| Formula | Symmetry | Theory | Result |
|---|---|---|---|
| Ca2 Ni5 Zn5 | Pmmm | r2SCAN | unit cell volume (12 atoms) 178.8 Å³ |
| Ba1 Ge1 Si1 Zn2 | Imm2 | MS2 | unit cell volume 208.0 Å³; number of formula units Z 2 |